Computed values

Calculations on Ba2IrO4 [I4/mmm] ([110] axis strained uniaxially by -0.5%) with r2SCAN yield a mean transverse normal strain of 0.158 %.